Simulation summary

chalcopyrite silver gallium selenide was studied in LDA, where its unit cell volume equals 386.0 Å³ and its number of atoms in the cell equals 16.

monoclinic Sc$_{5}$As$_{2}$Te$_{4}$ (P2/m, No. 10) was studied in r2SCAN, where its unit cell volume equals 281.1 Å³ and its number of formula units Z equals 1.

Within r2SCAN, tetragonal V$_{2}$In (P4/nmm, No. 129) is found to have a unit cell volume (6 atoms) of 101.1 Å³.

Within revTPSS, tetragonal mercury gallium selenide (P$\bar{4}$2m, No. 111) is found to have a unit cell volume (Z = 1) of 183.3 Å³ and a volume per atom of 26.18 Å³.

Within r2SCAN, MoAs (P-6m2) is found to have a unit cell volume (Z = 1) of 32.28 Å³ and a volume per atom of 16.14 Å³.

orthorhombic Sr$_{2}$ZrTiO$_{6}$ (Pmm2, No. 25) was studied in SevenNet-0+D3(BJ) (machine-learned potential), where its unit cell volume equals 135.2 Å³, its number of atoms in the cell equals 10 and its volume per atom equals 13.52 Å³.

Within r2SCANh, orthorhombic PbAlO(BO$_{3}$) (Pnma, No. 62) is found to have a unit cell volume of 322.8 Å³ and a number of formula units Z of 4.

Ir2AgRu4 (Imm2) was studied in PET-OMAD-S (machine-learned potential), where its unit cell volume equals 195.7 Å³ and its number of formula units Z equals 2.

trigonal Cd$_{2}$Hg$_{2}$STe$_{3}$ (P3m1, No. 156) was studied in rMS-RPBEl, where its unit cell volume equals 267.8 Å³ and its number of formula units Z equals 1.

trigonal AuCu$_{9}$Ga$_{2}$ (P3m1, No. 156) was studied in PBE, where its unit cell volume equals 161.9 Å³ and its number of atoms in the cell equals 12.

Within r2SCAN, monoclinic Ga$_{4}$O$_{3}$(BO$_{3}$)$_{2}$ (C2/m, No. 12) is found to have a unit cell volume of 711.0 Å³, a number of formula units Z of 4 and a volume per atom of 11.85 Å³.

Within r2SCAN, orthorhombic Ti$_{2}$BC (Cmcm, No. 63) is found to have a unit cell volume of 168.5 Å³, a number of formula units Z of 4 and a volume per atom of 10.53 Å³.

Within r2SCAN+U, hexagonal Mg$_{2}$NiO$_{3}$ (P6$_{3}$/mmc, No. 194) is found to have a unit cell volume (12 atoms) of 111.6 Å³ and a volume per atom of 9.300 Å³.

Within r2SCAN, cubic Ni$_{2}$AlSi (Fm$\bar{3}$m, No. 225) is found to have a unit cell volume (Z = 4) of 178.4 Å³.

orthorhombic WCoP (Pnma, No. 62) was studied in r2SCAN, where its unit cell volume equals 143.4 Å³ and its number of formula units Z equals 4.

tetragonal Hg$_{2}$TeI$_{2}$ (I$\bar{4}$2d, No. 122) was studied in r2SCAN+rVV10, where its unit cell volume (20 atoms) equals 780.8 Å³ and its volume per atom equals 39.04 Å³.

orthorhombic La$_{2}$SnBi (Cmcm, No. 63) was studied in r2SCAN+rVV10, where its unit cell volume (16 atoms) equals 548.3 Å³.

rock-salt barium oxide (Fm$\bar{3}$m, No. 225) was studied in vdW-DF2, where its unit cell volume (Z = 4) equals 182.1 Å³.

orthorhombic LiAuSe (Cmcm, No. 63) was studied in r2SCAN, where its unit cell volume equals 297.1 Å³ and its number of formula units Z equals 4.

Within PET-OMAD-S (machine-learned potential), rhombohedral Cd$_{3}$Be$_{2}$Se$_{2}$Te$_{3}$ (R3m, No. 160) is found to have a unit cell volume (hexagonal axes, 30 atoms) of 806.6 Å³.

Within PBE, orthorhombic Zr$_{2}$CoAg (Amm2, No. 38) is found to have a unit cell volume of 148.8 Å³ and a number of atoms in the cell of 8.

Within SevenNet-l3i5 (machine-learned potential), monoclinic zirconium germanate (P2$_{1}$/m, No. 11) is found to have a unit cell volume of 143.8 Å³, a number of formula units Z of 2 and a volume per atom of 11.98 Å³.

monoclinic Sr$_{2}$LaNbO$_{6}$ (C2/m, No. 12) was studied in r2SCAN, where its unit cell volume (Z = 2) equals 303.8 Å³.

Within AM05, monoclinic BaSr$_{2}$CaSe$_{4}$ (P2/m, No. 10) is found to have a unit cell volume of 244.5 Å³ and a number of formula units Z of 1.

Within r2SCAN+rVV10, SnO2(N2O4) (Pca21) is found to have a unit cell volume of 872.6 Å³ and a number of atoms in the cell of 72.

Within HSE06, cubic YPt$_{5}$ (F$\bar{4}$3m, No. 216) is found to have a unit cell volume (24 atoms) of 414.3 Å³.

Suzuki-type Na$_{6}$MgCl$_{8}$ was studied in r2SCAN+rVV10, where its unit cell volume equals 1354 Å³ and its number of formula units Z equals 4.

monoclinic Hf$_{2}$NiGa$_{3}$ (Cm, No. 8) was studied in r2SCAN, where its unit cell volume equals 193.4 Å³ and its number of formula units Z equals 2.

monoclinic MnTcCl$_{6}$ (C2, No. 5) was studied in r2SCAN+U+rVV10, where its unit cell volume equals 385.9 Å³ and its number of atoms in the cell equals 16.

Within r2SCAN+D3(BJ), orthorhombic ordered Cd$_{0.25}$Zn$_{0.75}$S (Amm2, No. 38) is found to have a unit cell volume (16 atoms) of 330.0 Å³.

Within r2SCAN, Zr4TiZn (P4/mmm) is found to have a unit cell volume (6 atoms) of 124.3 Å³ and a volume per atom of 20.72 Å³.

monoclinic tantalum dinitride (C2/m, No. 12) was studied in r2SCAN, where its unit cell volume (Z = 52) equals 2115 Å³.